[HSE] monoclinic MgSiAsP (space group Cc), substitutional gadolinium on the magnesium site (GdMg) (remark: 4f levels left out): (0/+1) donor level above the valence band = 1.82 eV, (0/+1) donor level below the conduction band = 0.04 eV
[HSE] orthorhombic Cs2RbInP2 (space group Ibam), indium-on-rubidium antisite defect (InRb) (remark: further charges may be stable): (0/+2) transition level above the valence band = 0.43 eV, (0/+2) transition level below the conduction band = 1.12 eV
[HSE] tetragonal Ba3Y2O6 (space group I4/mmm), substitutional nitrogen on the oxygen site (NO), site multiplicity 4, Wyckoff letter e, coordinates 0 0 0.3: (-1/0) acceptor level above the valence band = 1.84 eV, (-1/0) acceptor level below the conduction band = 2.15 eV
[DD-RSH-CAM] BaAl4S7 (space group Pmn21), interstitial H: (-1/+1) transition level above the valence band = 2.90 eV, (-1/+1) transition level below the conduction band = 2.03 eV
[r²SCAN with HSE06 band edges] tetragonal Li5TlO4 (space group P42/nmc), lithium vacancy (VLi), Wyckoff position 4d (0.25, 0.25, 0.15) (remark: further charges may be stable): (-1/0) acceptor level above the valence band = 1.11 eV, (-1/0) acceptor level below the conduction band = 2.19 eV
[HSE] α-aluminium oxide (space group R-3c), substitutional iron on the aluminum site (FeAl): (+1/+2) double donor level above the valence band = 0.58 eV, (+1/+2) double donor level below the conduction band = 7.53 eV, (0/+1) donor level above the valence band = 1.11 eV, (0/+1) donor level below the conduction band = 7.00 eV, (-1/0) acceptor level above the valence band = 4.26 eV, (-1/0) acceptor level below the conduction band = 3.85 eV
[HSE] matlockite-type neodymium oxychloride, chlorine self-interstitial (Cl_i) (remark: 4f levels left out): (-1/+1) transition level above the valence band = 1.56 eV, (-1/+1) transition level below the conduction band = 4.50 eV
[r²SCAN with HSE06 band edges] monoclinic Ca4Nb2O9 (space group P21/c), substitutional fluorine on the oxygen site (FO), site multiplicity 4, Wyckoff letter e, coordinates 0.17 0.17 0.55 (remark: further charges may be stable): (0/+1) donor level above the valence band = 4.27 eV
[DD-RSH-CAM] Sn(SeO3)2 (space group P21/c), O vacancy, site 4e at 0.28 0.16 0.2 (remark: further charges may be stable): (+1/+2) double donor level above the valence band = 2.73 eV, (+1/+2) double donor level below the conduction band = 4.02 eV, (0/+1) donor level above the valence band = 3.47 eV, (0/+1) donor level below the conduction band = 3.27 eV, (-2/0) transition level above the valence band = 5.03 eV, (-2/0) transition level below the conduction band = 1.71 eV
[HSE] tetragonal In2GeSe (space group I-42d), substitutional boron on the germanium site (BGe): (-1/0) acceptor level above the valence band = 0.04 eV, (-1/0) acceptor level below the conduction band = 0.45 eV
[r²SCAN+rVV10 with HSE06 band edges] tetragonal InAsS4 (space group I-4), substitutional chromium on the indium site (CrIn) (remark: further charges may be stable): (-3/-1) transition level above the valence band = 2.89 eV, (-3/-1) transition level below the conduction band = 0.05 eV
[r²SCAN with HSE06 band edges] cubic yttrium(III) carbonate (Y2(CO3)3) (space group I213), oxygen vacancy (VO), 12b site (0.48, 0, 0.25): (-2/-1) double acceptor level above the valence band = 6.99 eV, (-2/-1) double acceptor level below the conduction band = 0.74 eV